First-principles data

r2SCAN gives scandium niobium oxide (ScNbO4) (space group Pnc2, #30) an electric field gradient (EFG) V_zz at scandium nuclei of -2.24 ×10²¹ V/m², an electric field gradient asymmetry η at the scandium nucleus of 0.36, a Sc quadrupolar coupling magnitude of 11.9 MHz, a highest-frequency Sc NQR line of 2.52 MHz, an electric field gradient (EFG) V_zz at niobium nuclei of -10.6 ×10²¹ V/m² and an electric field gradient asymmetry η at the niobium nucleus of 0.94.
PBEsol gives Zr2VSi2 (space group P4/mbm) (remark: without LO-TO splitting) a highest phonon wavenumber at q = 0 (without LO–TO splitting) of 450 1/cm.
r2SCAN+D3 predicts that amorphous Ge31As9Se60 (remark: a learned potential made the glass) has an E_form of -0.151 eV per atom.
r2SCAN predicts that zirconium aluminum carbide (Zr2Al3C4) (space group P6_3/mmc, #194) has a volume per atom of 12.0 Å3/atom.
HSE06 + SOC gives electrons in cesium barium niobium oxide (CsBa2Nb3O10) (space group P4/mmm, #123) a thermopower at 900 K for a doping level of 1e+18 cm⁻³ of -525 μV K⁻¹, a thermopower at 900 K for a doping level of 1e+19 cm⁻³ of -326 μV K⁻¹ and a thermopower at 900 K for a doping level of 1e+20 cm⁻³ of -132 μV K⁻¹.
r2SCAN gives Ti4C2SbSe (space group P-6m2) a volume per atom of 14.2 Å3/atom.
HSE06 gives C15H10ClNO (space group P-1, #2) a calculated min. direct gap of 4.01 eV and a calculated E_gap with SO coupling of 4.01 eV.
r2SCAN gives RhInTeO6 (space group P-31c, #163) a NN Te–O separation of 1.94 angstrom, a NN Rh–O separation of 2.02 angstrom and a NN In–O separation of 2.19 angstrom.
r2SCAN gives the (11-22) facet of Zr-Ir compound Zr5Ir3 (space group P6_122, #178) a surface formation energy of 1.98 J/m^2.
HSE06 + SOC predicts that electrons in SbAsSe3 (space group P2_1/m, #11) has a thermopower at 900 K for a doping level of 1e+18 cm⁻³ of -132 μV K⁻¹, a thermopower at 900 K for a doping level of 1e+19 cm⁻³ of -303 μV K⁻¹, a thermopower at 900 K for a doping level of 1e+20 cm⁻³ of -250 μV K⁻¹ and a thermopower at 900 K for a doping level of 1e+21 cm⁻³ of -119 μV K⁻¹.
r2SCAN predicts that TcNb3In4Bi8O28 (space group P1, #1) has a shear modulus of 43 GPa and a modulus of elasticity in tension of 112 GPa.
r2SCAN predicts that the W-Co-Rh compound W2CoRh (space group P4/mmm, #123) has a maximum sphere-projected spin moment of 1.45 Bohr magnetons.
r2SCAN predicts that Mg3Pd4Si (space group I4/mmm) has a K_0 of 119 GPa.
r2SCAN gives a random alloy of Ni0.476Co0.524Si2 (space group Fm-3m, #225) a formation enthalpy of -0.42 eV per atom.
r2SCAN+rVV10 predicts that tantalum palladium telluride (Ta2PdTe5) (space group Cmcm, #63) has an ε″ (interband, 0.5 eV) of 18, an ε″ (interband, 0.75 eV) of 17, an ε″ (interband, 1 eV) of 11, an ε″ (interband, 1.25 eV) of 12, an ε″ (interband, 1.5 eV) of 12 and an ε″ (interband, 2 eV) of 11.
r2SCAN+rVV10 predicts that Hf2GaTe (space group Cmcm) has an electric field gradient (EFG) V_zz at gallium nuclei of 1.26 ×10²¹ V/m², an electric field gradient asymmetry η at the gallium nucleus of 0.22, a Ga quadrupolar coupling magnitude of 5.22 MHz, a highest-frequency Ga NQR line of 2.63 MHz, an electric field gradient (EFG) V_zz at tellurium nuclei of 10.7 ×10²¹ V/m² and an electric field gradient asymmetry η at the tellurium nucleus of 0.09.
HSE06 predicts that the Ti-Rh-Al compound TiRh2Al (space group Fm-3m, #225) has a lowest zone-center optical phonon frequency (negative if imaginary) of 154.4 1/cm.
r2SCAN predicts that NbMnCoRu (space group F-43m) has a plasma energy ħω_p of 2.66 eV, an RMS Fermi velocity of 3.77 ×10⁵ m/s, a product of resistivity and mean free path of 30.0 ×10⁻¹⁶ Ω m² and a spin polarization P of the electric current of 48 %.
r2SCAN gives ZrHfCSb (space group P6_3mc, #186) a plasma energy ħω_p of 5.04 eV, an RMS Fermi velocity of 6.14 ×10⁵ m/s, a product of resistivity and mean free path of 12.3 ×10⁻¹⁶ Ω m², a lowest plasma frequency ω_p of 4.21 eV, a plasma frequency along the direction where it is highest of 5.41 eV and an electrical resistivity times electron mean free path (ρ·λ) for transport along the best axis of 10.6 ×10⁻¹⁶ Ω m².
GW (G0W0@HSE06) predicts that In4MgON4 (space group Pmn2_1, #31) (start: HSE06) has a calculated energy band gap of 1.11 eV.
r2SCAN+rVV10 predicts that CdCN2(01-12) [R-3m] with an YSi2(001) [I4_1/amd] overlayer has a minimum atom–atom distance between film and substrate of 1.97 angstrom and an interfacial dipole of 0.749 eV.
r2SCAN+rVV10 predicts that ZrIr3(111) [Pm-3m] with an Al(111) [Fm-3m] overlayer has a work of separation W_sep of 4.94 J/m^2, a minimum atom–atom distance between film and substrate of 2.51 angstrom and a contact potential V_c of -0.736 eV.
r2SCAN gives barium thorium iridium oxide (Ba2ThIrO6) (space group Fm-3m, #225) a mean Bader atomic volume of barium of 23.4 Å3, a mean Bader atomic volume of thorium of 16.8 Å3, a mean Bader atomic volume of iridium of 11.9 Å3 and a mean Bader atomic volume of oxygen of 13.4 Å3.
r2SCAN shifted to the HSE06 gap predicts that calcium technetium fluoride (CaTcF6) (space group R-3, #148) has a lowest photon energy with direct absorption coefficient α_dir ≥ 1 μm⁻¹ of 4.58 eV, a calculated excess of the optical onset over the energy gap of 0.04 eV, a lowest photon energy with direct absorption coefficient α_dir ≥ 10 μm⁻¹ of 7.64 eV, a linear absorption coefficient (direct transitions, 589 nm) of 0.00 per μm and a photovoltaic efficiency limit of a 0.5 μm film from direct optical transitions of 0.0 %.
PBEsol + SOC predicts that Sc2MgIr4Ga (space group P4/mmm) has a Tc with μ* = 0.10 of 0.00 K and a Tc with μ* = 0.16 of 0.00 K.
CHGNet 0.3.0 (machine-learned potential) predicts that strontium manganese tungsten oxide (Sr2MnWO6) (space group P2_1/c, #14) (+2.4% biaxial strain in the (100) plane, other dimensions held) (remark: not the ground state) has an E(ε) − E(0) of 10.59 meV/atom and a direction-averaged in-plane stress σ_ip (positive for tension) of 5.094 GPa.
r2SCAN shifted to the HSE06 gap predicts that YSbO4 (space group P2_1/c, #14) has a static refractive index n(0) of 1.94, a high-frequency dielectric constant of 3.75, a n(589 nm) of 1.97, a static electronic birefringence of 0.043, a birefringence at 589 nm of 0.044 and an Abbe number of 41.
r2SCAN shifted to the HSE06 gap predicts that cesium silver palladium oxide (Cs2AgPdO4) (space group Amm2, #38) has a refractive index n along [100] at λ = 589 nm of 0.72, a refractive index along the b axis at 589 nm of 1.62 and a refractive index at 589 nm for light polarized along c of 2.20.
r2SCAN+U predicts that BaCr2P4O14 (space group P-1, #2) has a Δa/a_0 in percent at a ΔV/V_0 of 1% of 0.26, a Δb/b (%) per 1% ΔV/V of 0.24 and a linear strain along c (%) per 1% increase in volume of 0.47.
r2SCAN shifted to the HSE06 gap predicts that FeCu2GeSe4 (space group I-42m, #121) has a calculated excess of the optical onset over the energy gap of 0.18 eV, a lowest photon energy with direct absorption coefficient α_dir ≥ 10 μm⁻¹ of 1.66 eV, a linear absorption coefficient (direct transitions, 589 nm) of 35 per μm and a photovoltaic efficiency limit of a 0.5 μm film from direct optical transitions of 27.5 %.
PBEsol predicts that strontium palladium tin silicide (SrPdSn2Si) (space group I4mm, #107) has a lowest zone-center optical phonon frequency (negative if imaginary) of 90.14 1/cm.
r2SCAN gives magnesium zinc arsenide (Mg2ZnAs2) (space group P3m1, #156) an elastic tensor component C11 of 123 GPa, an elastic tensor component C12 of 46.9 GPa, an elastic tensor component C13 of 32.2 GPa, an elastic tensor component C33 of 104 GPa, an elastic tensor component C44 of 23.0 GPa and an elastic tensor component C14 of -9.8 GPa.